With PBE+D3(BJ), we obtain for ordered GaTe0.5Se0.25S0.25 (#156) a conventional cell volume (8 atoms) of 212.5 Å³.
Calculations on YSb3Si4As16Te12 (#1) with r2SCAN yield a conventional cell volume (36 atoms) of 1180 Å³.
Calculations on Bi4Te2S (#166) with LDA yield a conventional cell volume (hexagonal axes) of 653.1 Å³ and a number of formula units Z of 3.
With r2SCAN+rVV10, we obtain for 1T-NbSe2 (P-3m1) a conventional cell volume (Z = 1) of 66.27 Å³.
Calculations on Ta2PtSiGe (#87) with HSEsol yield a conventional cell volume (40 atoms) of 605.6 Å³.
With r2SCAN, we obtain for Cs2Rb2BeP2 (#166) a conventional cell volume (hexagonal axes, 21 atoms) of 812.4 Å³.
With r2SCAN, we obtain for CsCuSnF6 (I-4m2) a conventional cell volume (18 atoms) of 347.6 Å³.
Calculations on NiRh3Al8 (#221) with mBEEF yield a conventional cell volume of 191.0 Å³ and a number of formula units Z of 1.
With r2SCAN, we obtain for ScBC (Cmcm) a conventional cell volume of 129.5 Å³ and a number of atoms in the cell of 12.
With GFN1-xTB (tight binding), we obtain for Sn (#194) a conventional cell volume of 275.8 Å³ and a number of atoms in the cell of 8.
With optB88-vdW, we obtain for SnPbSi3CGe4 (Cm) a conventional cell volume of 456.7 Å³ and a number of atoms in the cell of 20.
With r2SCAN, we obtain for Ti2PTe (#160) a conventional cell volume (hexagonal axes) of 220.9 Å³ and a number of atoms in the cell of 12.
Calculations on Nb2Mo (#164) with r2SCAN yield a conventional cell volume (3 atoms) of 51.27 Å³.
Calculations on YMgAu2 (Fm-3m) with r2SCAN yield a conventional cell volume of 328.2 Å³ and a number of atoms in the cell of 16.
With r2SCAN+rVV10, we obtain for MgMoPoO6 (#18) a conventional cell volume of 235.1 Å³ and a number of formula units Z of 2.
With PBEsol, we obtain for LiBr (#221) a conventional cell volume of 41.54 Å³ and a number of formula units Z of 1.